compound; space group; functional; absorptive part of the interband relative permittivity at 3 eV; absorptive part of the interband relative permittivity at 5 eV
Sr4InBi; Pmmn; r²SCAN; 11; 4.7